compound, symmetry, theory, magnetic moment per formula unit [μB]
Ni2CrSe4, Cm, r2SCAN meta-GGA, 2.39